Computed values

Crystal; Space group; System; Method; Result
Ca3RhZn; Pmmn, orthorhombic; -; DFT (r2SCAN); "G-modulus 12.8 GPa; tensile modulus 33.8 GPa; Poisson's ratio ν 0.33; theoretical density 3.62 g/cm^3; bulk modulus of elasticity 29.8 GPa; AU 6.8"
Rh7Ti; Fm-3m, cubic; +2% biaxial strain in the (110) plane; GFN1-xTB (tight binding); "E_strain 13.32 meV atom⁻¹; direction-averaged in-plane stress σip (positive for tension) 6.656 GPa"
CuGd3In2Mg3; P-62m, hexagonal; -; DFT (r2SCAN); density of states at the Fermi energy 0.47 per eV per atom
Ir4Mg3Zr; P4/mmm, tetragonal; -; DFT (r2SCAN); "mean atoms-in-molecules (AIM) charge on Mg 1.62 e; mean atoms-in-molecules (AIM) charge on Zr 1.77 e; mean atoms-in-molecules (AIM) charge on Ir -1.66 e"